formula  symmetry  functional  result
triclinic Cd2Hg2Te3S  P1  DFT (PBEsol)  unit cell volume 255.0 Å³; number of formula units Z 1
orthorhombic BaYNiO4  Pnma  PBE+U  unit cell volume 376.9 Å³; number of atoms in the cell 28
PdPtF8  Imm2  DFT (r2SCAN)  unit cell volume 254.1 Å³; number of formula units Z 2
orthorhombic ordered Sn0.5Ge0.5  F222  DFT (PBEsol)  unit cell volume 544.5 Å³; number of atoms in the cell 24
trigonal Ti4Ta5C8F2  P3m1  r2SCAN+rVV10  unit cell volume 212.8 Å³; number of formula units Z 1
L12 ScAl3  -  DFT (r2SCAN)  conventional cell volume 68.20 Å³; number of atoms in the cell 4
SrAu5  P6/mmm  DFT (PBE)  cell volume V (Z = 1) 131.3 Å³; volume per atom 21.88 Å³
K2V3O8  P4bm  r2SCAN+U  conventional cell volume (Z = 2) 415.7 Å³
rhombohedral HoSc2Fe9  R-3m  DFT (r2SCAN)  volume of the unit cell (hexagonal axes) 525.6 Å³; number of formula units Z 3
rhombohedral CoCr3Cl12  R-3  r2SCAN+U+rVV10  volume of the unit cell (hexagonal axes, Z = 6) 2089 Å³
hexagonal LiAgSi2  P-6m2  DFT (r2SCAN)  volume of the conventional unit cell (Z = 1) 127.3 Å³
Ga3AlN2P2  Pm  PET-OMat-S (machine-learned potential)  volume of the unit cell 125.6 Å³; number of formula units Z 1